Simulation summary

r2SCAN meta-GGA gives orthorhombic RhSbY (Pnma, #62) a volume of the unit cell of 254.4 Å³, a number of formula units Z of 4 and a volume per atom of 21.20 Å³.

DFT (PBE) predicts that cubic InNaS2 (Fd-3m, #227) has a volume of the unit cell of 1366 Å³ and a number of formula units Z of 16.

DFT-LDA gives Si2GeO6 (C2) a volume of the unit cell (18 atoms) of 223.5 Å³ and a volume per atom of 12.41 Å³.

DFT (PBEsol) predicts that trigonal Ga5InN6 (P3m1, #156) has a volume of the unit cell (Z = 1) of 144.2 Å³.